Calculated properties

Within r2SCAN+rVV10, LaTe8Y6 in #225 (remark: metallic, and in good metals electrons carry most of the heat) is found to have a K/G of 1.76, a longitudinal wave velocity of 4.11 km s⁻¹, a transverse elastic wave velocity vt of 2.34 km s⁻¹, a mean sound velocity vm of 2.60 km s⁻¹, a characteristic Debye temperature Θ of 247 K and a lower limit of lattice thermal conductivity of 0.50 W m-1 K-1.
Sb2SeTe3Y6 in #12 was studied in r2SCAN+rVV10, where its 400–700 nm absorption cross section per volume of a sphere in water in the small-particle limit equals 14 μm²/μm³ and its 700–1350 nm absorption cross section per volume of a sphere in water in the small-particle limit equals 18 μm²/μm³.
Within r2SCAN meta-GGA, F4PdZn in #15 is found to have a Vzz at the Zn nucleus of -2.90 ×10²¹ V/m², a Zn-site field-gradient asymmetry parameter of 0.44, a Zn quadrupolar coupling magnitude of 8.56 MHz and a frequency of the uppermost Zn NQR line of 2.48 MHz.
stillwellite-type BLaO5Si in #144 was studied in r2SCAN meta-GGA, where its electron effective mass along [001] equals 44 m0.
Ge2HoNi in #63 was studied in r2SCAN meta-GGA, where its ωp equals 4.58 eV, its Fermi velocity vF (rms) equals 5.94 ×10⁵ m/s, its ρλ equals 15.1 ×10⁻¹⁶ Ω m², its ωp,min equals 3.55 eV, its ħω_p (max) equals 5.10 eV and its ρ0λ along the best axis equals 12.7 ×10⁻¹⁶ Ω m².
Ag3Al5La2 in #72 was studied in r2SCAN meta-GGA (remark: metallic, and in good metals electrons carry most of the heat), where its K/G equals 1.89, its longitudinal wave velocity equals 4.90 km s⁻¹, its transverse elastic wave velocity vt equals 2.73 km s⁻¹, its mean sound velocity vm equals 3.04 km s⁻¹, its characteristic Debye temperature Θ equals 327 K and its lower limit of lattice thermal conductivity equals 0.75 W m-1 K-1.
Within r2SCAN meta-GGA, Mg8SiSn2 in #12 (remark: metallic, and in good metals electrons carry most of the heat) is found to have a K/G of 3.01, a longitudinal wave velocity of 4.33 km s⁻¹, a transverse elastic wave velocity vt of 2.08 km s⁻¹, a mean sound velocity vm of 2.34 km s⁻¹, a characteristic Debye temperature Θ of 245 K and a lower limit of lattice thermal conductivity of 0.58 W m-1 K-1.
Within r2SCAN+rVV10, R3m GeTe(11-20) on F-43m SiC(100), fit 2 is found to have an ideal work of separation of 2.99 J m⁻², a shortest interatomic distance across the interface of 1.98 Å and an interface dipole barrier of 0.194 eV.
A lanthanum atom occupying a hafnium lattice site (La_Hf) (13-fold site) in Hf5Te4 in #87 (10% La doping) was studied in r2SCAN+SOC, where its density of electronic states g(E) within roughly 0.4 eV on either side of the Fermi level equals 0.642 states/eV per atom.
Within HSE06 hybrid DFT, the (010) facet of CuNi3O4 in #65 (terminated by CuNiO2 over O, from the bulk band edges) is found to have a CBM depth below vacuum of 2.1 eV.
Within r2SCAN meta-GGA, Y6ZnS5 in C2/m is found to have a stiffness coefficient c44 of 72.3 GPa, a stiffness coefficient c55 of 71.0 GPa, a stiffness coefficient c66 of 54.5 GPa, a stiffness coefficient c15 of -22.8 GPa, a stiffness coefficient c25 of 23.4 GPa and a stiffness coefficient c35 of -0.1 GPa.
Ag3AuLa4 in #123 was studied in BEEF-vdW, where its cell volume per atom equals 29 Å³/atom.